First-principles data

[DFT (r2SCAN)] ScGe2TaO8 (space group I-4m2): ε(0) = 16.2